Calculated properties

trigonal Al2Co3Ti (space group P-3m1, #164) by r²SCAN → unit-cell volume 71.28 Å³, number of formula units Z 1
monoclinic Fe2Se3 (space group C2/c, #15) by r²SCAN → unit cell volume (Z = 4) 506.6 Å³